Computed values

Calculations on BaCdP2Pb [R-3m, rhombohedral] (temperature: 600, bands: hse06, carriers: holes, doping: 19) with strained cells' levels (r2SCAN, without spin-orbit coupling) yield a hole deformation potential of 0.5 eV.
Calculations on GeNi8Si7 [P-1, triclinic] with r2SCAN yield an elastic stiffness constant C44 of 125 GPa, an elastic stiffness constant C55 of 124 GPa, an elastic stiffness constant C66 of 80.4 GPa, an elastic stiffness constant C14 of -0.3 GPa, an elastic stiffness constant C15 of 0.2 GPa and an elastic stiffness constant C16 of 20.0 GPa.
With HSE06, we obtain for CMn3Zn [Pm-3m, cubic] (remark: without LO-TO splitting) a highest Γ-point phonon frequency of 626 cm-1.
With r2SCAN+U, we obtain for MgNb4O12V [P1, triclinic] an elastic stiffness constant C44 of 63.9 GPa, an elastic stiffness constant C55 of 62.3 GPa, an elastic stiffness constant C66 of 42.5 GPa, an elastic stiffness constant C14 of 3.8 GPa, an elastic stiffness constant C15 of 5.1 GPa and an elastic stiffness constant C16 of 8.1 GPa.
Calculations on the (110) surface of CuB4O7 [Cmcm] with r2SCAN+U yield a specific surface energy of 0.42 J/m2.
With r2SCAN+rVV10, we obtain for C13H11N7O3 [P2/c, monoclinic] a N 2p PDOS per atom integrated over occupied states of 3.6 and a mean energy of the filled nitrogen 2p states measured from the valence band edge of -4.83 eV.
With r2SCAN, we obtain for La5O12Y3 [I2_12_12_1, orthorhombic] (remark: without LO-TO splitting) a highest Γ-point phonon frequency of 546 cm-1.
With r2SCAN+rVV10, we obtain for NiHfS3 [R3c] a computed min. direct gap of 1.46 eV.